## TiNb2HfC4 [C2/m, no. 12]
PBEsol results
volume of the conventional unit cell: 176.9 Å³
number of atoms in the cell: 16

## Bi2Sc4AsTe [Cmmm, no. 65]
SG4 results
volume of the conventional unit cell: 386.3 Å³
number of atoms in the cell: 16

## Sc3AlO6 [R-3]
r²SCAN results
volume of the conventional unit cell (hexagonal axes): 658.8 Å³
number of atoms in the cell: 60
volume per atom: 10.98 Å³

## C7H8S [P21, no. 4]
r2SCAN+D3(BJ) results
volume of the conventional unit cell: 327.5 Å³
number of formula units Z: 2

## AlGaP2 [P-4m2]
GFN1-xTB (tight binding) results
volume of the conventional unit cell: 87.69 Å³
number of formula units Z: 1

## Ga2ZnIr2Co2Ru [P4mm, no. 99]
MACE-MPA-0 (machine-learned potential) results
volume of the conventional unit cell: 106.8 Å³
number of formula units Z: 1
volume per atom: 13.35 Å³

## Ni4La3Si4 [Immm, no. 71]
r²SCAN results
volume of the conventional unit cell: 406.3 Å³
number of formula units Z: 2

## Fe3Mo [Cmcm, no. 63]
PBEsol results
volume of the conventional unit cell (16 atoms): 190.1 Å³

## V3NaO7 [Pmmn, no. 59]
HSE06 results
volume of the conventional unit cell (22 atoms): 289.7 Å³
volume per atom: 13.17 Å³

## SnFe2Sr3O9 [P-3m1, no. 164]
r2SCAN+U results
volume of the conventional unit cell (15 atoms): 181.3 Å³

## RuNb4 [R-3m, no. 166]
r²SCAN results
volume of the conventional unit cell (hexagonal axes): 254.5 Å³
number of atoms in the cell: 15

## TaVGe [P4/nmm]
PBEsol results
volume of the conventional unit cell (Z = 2): 89.45 Å³
volume per atom: 14.91 Å³